Computed values

formula & symmetry & functional & result \\
\hline
MnCu3Se2S2 & Cmm2, #35 & r2SCAN meta-GGA & E above hull 45 meV/atom; cohesion energy 3.65 eV/atom; crystallographic density Dx 4.66 g/cm³ \\
VSnZnF6 & P-31c, #163 & r2SCAN+U & E above hull 77 meV/atom; crystallographic density Dx 4.49 g/cm³; E_form (SOC) -2.609 eV/atom \\